Li3ScCl6 [C2] / r²SCAN / volume of the conventional unit cell 1665 Å³ / number of atoms in the cell 80
S5SeW3 [Cm, monoclinic] / PET-OMat-S+D3(BJ) (machine-learned potential) / volume of the conventional unit cell (18 atoms) 325.0 Å³